compound; symmetry; case; functional; remark; result; lab value
tetragonal Ti2MnCo5B2; P4/mbm; -; r²SCAN; -; "11 component of the elastic stiffness tensor in Voigt notation 364 GPa; 12 component of the elastic stiffness tensor in Voigt notation 83.2 GPa; 13 component of the elastic stiffness tensor in Voigt notation 163 GPa; 33 component of the elastic stiffness tensor in Voigt notation 362 GPa; 44 component of the elastic stiffness tensor in Voigt notation 173 GPa; 66 component of the elastic stiffness tensor in Voigt notation 135 GPa"; -
spinel AgIn5S8; -; -; r2SCAN+rVV10; -; "calculated density 4.90 g/cm3; signed distance to the hull of all other phases (positive above) -21 meV per atom; energy of cohesion 3.66 eV/atom"; AgIn5S8 (spinel, Fd-3m): density 4.85 g/cm³ (directly measured, not X-ray)
HfVO4F; C2/m; holes; r2SCAN+SOC; The holes are so heavy that they may hop rather than move in bands, which the calculation assumes; "Seebeck coefficient at 600 K and a carrier concentration of 1e+18 cm⁻³ 804 μV/K; Seebeck coefficient at 600 K and a carrier concentration of 1e+19 cm⁻³ 606 μV/K; Seebeck coefficient at 600 K and a carrier concentration of 1e+20 cm⁻³ 407 μV/K; Seebeck coefficient at 600 K and a carrier concentration of 1e+21 cm⁻³ 203 μV/K"; -
CuMoO4; P-1; -; r²SCAN; -; "45 component of the elastic stiffness tensor in Voigt notation 9.2 GPa; 46 component of the elastic stiffness tensor in Voigt notation 2.2 GPa; 56 component of the elastic stiffness tensor in Voigt notation -9.9 GPa"; -